crystal	space group	system	theory	remark	result	observed
PPbF7	P-1	-	evGW0@PBEsol	-	theoretical band gap E_g 9.02 eV	-
Cd4Zn2Se5Te	P3m1	-	PET-OMat-S (machine-learned potential)	-	shear modulus (VRH average) 16.18 GPa; VRH Young's modulus 43.26 GPa; C11 63.60 GPa; C12 33.78 GPa; C13 30.87 GPa; C33 81.95 GPa	-
monoclinic wolframite-type CuWO4	P2/c	-	PBEsol+U	-	ν of the strongest IR band 755 cm⁻¹; infrared intensity I_IR of the strongest IR-active phonon 1499 km/mol; sum of IR intensities 6441 km/mol; maximum polar LO phonon wavenumber 924 cm⁻¹	-
amorphous SiN:H (68 at.% Si, 12 at.% N and 20 at.% H, mass density 2.341 g cm⁻³)	-	-	r²SCAN+rVV10	a learned potential made the glass	minimum thermal conductivity at 300 K (Cahill-Pohl model) 1.2 W/(m K); Cahill-Pohl minimum thermal conductivity at high temperature 1.5 W/(m K); longitudinal elastic wave speed 7.56 km s⁻¹; v_T 4.30 km s⁻¹	-
BaB2O4	R3c	-	r2SCAN	-	energy above the hull (EAH) 8 meV atom⁻¹; energy of cohesion 6.58 eV per atom; theoretical density 3.83 g/cm^3	density 3.85 g/cm³ (β, single crystal)
monoclinic Ti2NiO5	C2/c	-	r²SCAN+U	-	average QTAIM atomic volume of Ni 8.8 Å³; average QTAIM atomic volume of Ti 7.0 Å³; average QTAIM atomic volume of O 12.2 Å³	-
monoclinic NdSr2SbO6	P21/c	-	r2SCAN	-	46 component of the elastic stiffness tensor in Voigt notation 8.9 GPa	-
NbMoPt4	Pmmm	-	r2SCAN	-	11 component of the elastic stiffness tensor in Voigt notation 474 GPa; 12 component of the elastic stiffness tensor in Voigt notation 223 GPa; 13 component of the elastic stiffness tensor in Voigt notation 126 GPa; 22 component of the elastic stiffness tensor in Voigt notation 423 GPa; 23 component of the elastic stiffness tensor in Voigt notation 224 GPa; 33 component of the elastic stiffness tensor in Voigt notation 480 GPa	-
rhombohedral PdCdF6	R-3	Pd(Cd) center, growth conditions giving the lowest defect formation energy	r²SCAN with HSE06 band edges	further charges may be stable	defect formation energy at mid-gap -0.01 eV	-
SrTaN2	R-3m	on the lattice of CaTaN2	LDA	-	density of states N(E) averaged over approximately E_F ± 0.2 eV 0.335 states/eV per atom; Fermi-surface average of v_F 5.862 10⁵ m/s	-
YSbTe	P4/nmm	-	r²SCAN+rVV10	-	volume-specific absorption cross-section σ_abs/V of a small sphere in H₂O (400–700 nm) 14 μm²/μm³; volume-specific absorption cross-section σ_abs/V of a small sphere in H₂O (700–1350 nm) 6.9 μm²/μm³	-
monoclinic C12H14N4O4Zn	C2/c	-	r²SCAN+rVV10	-	volume per atom 9.7 Å³/atom	-
BiScCr2O6	R3	-	r²SCAN+U	-	6s-projected electron count per Bi site in the occupied bands 1.8; Bi 6s-band center vs. VBM (occupied states) -8.57 eV; 6p-projected electron count per Bi site in the occupied bands 1.2; Bi 6p-band center vs. VBM (occupied states) -4.69 eV; 3d-projected electron count per Sc site in the occupied bands 1.1; Sc 3d-band center vs. VBM (occupied states) -3.80 eV	-
tetragonal CuIr3Sr2As4	P-4m2	-	r2SCAN	-	plasma frequency 3.97 eV; Fermi velocity v_F (rms) 4.70 ×10⁵ m/s; product of electrical resistivity ρ and carrier mean free path λ 15.9 ×10⁻¹⁶ Ω m²; minimum plasma energy ħω_p 2.34 eV; maximum Drude plasma frequency 4.57 eV; product of resistivity and electron mean free path along the most favourable axis 12.1 ×10⁻¹⁶ Ω m²	-
CdP2	I4122	-	GW (G0W0 from PBE)	-	theoretical band gap E_g 1.16 eV	CdP2 (phase not stated): band gap 2.02 eV
tetragonal Ir6FeCr	P4/mmm	periodic 1/1 multilayer	PBEsol+DMFT	-	theoretical band gap E_g 0.00 eV	-
cubic Be2IrTa	F-43m	-	HSE06	-	theoretical minimum direct band gap 1.93 eV; theoretical density 12.79 g/cm^3; energy above the convex hull of competing phases 222 meV atom⁻¹	-
orthorhombic BiO4I	Pca21	S(O) center, at (0.15, 0.7, 0.23), Wyckoff 4a	r²SCAN+rVV10 with HSE06 band edges	further charges may be stable	E(0/2+) - E_VBM 1.94 eV; E_CBM - E(0/2+) 1.61 eV	-
Pr3Ni4Ge4	Immm	-	r2SCAN	-	bare intraband plasma frequency ħω_p 3.49 eV; lowest bare plasma energy over all polarisations 2.94 eV; lowest volume plasmon energy E_p 14.94 eV; plasmonic quality factor −ε_1/ε_2 at 633 nm 0.16; solar absorptance at zero transmittance 47 %; T_vis of a 10 nm film 42 %	-
Sr3Y4Te8	C2/m	-	r²SCAN+rVV10	-	plasma frequency 2.96 eV; Fermi velocity v_F (rms) 6.40 ×10⁵ m/s; product of electrical resistivity ρ and carrier mean free path λ 36.2 ×10⁻¹⁶ Ω m²; minimum plasma energy ħω_p 2.77 eV; maximum Drude plasma frequency 3.11 eV; product of resistivity and electron mean free path along the most favourable axis 33.6 ×10⁻¹⁶ Ω m²	-
AgAlCr4Se8	F-43m	-	r2SCAN	-	Ag magnetic moment -0.04 μB; Cr magnetic moment 2.93 μB	-
orthorhombic Bi4Se3S3	Pmc21	Sn(Bi) center, at (0, 0.09, 0), Wyckoff 2a	HSE06	further charges may be stable	E(-/+) - E_VBM 0.67 eV; E_CBM - E(-/+) 1.01 eV	-
Rh3Ir	Pm-3m	+3% uniaxial strain along [001]	optB88-vdW	-	density of states N(E) averaged over approximately E_F ± 0.2 eV 1.393 states/eV per atom; Fermi-surface average of v_F 4.725 10⁵ m/s; energy difference ΔE with respect to the unstrained lattice 12.65 meV atom⁻¹; uniaxial normal stress (compression negative) 9.521 GPa	-
amorphous germanium-tellurium (39 at.% Ge and 61 at.% Te)	-	-	r²SCAN with HSE06's shift	a learned potential made the glass	index of refraction (n) for 1550 nm light 4.636	-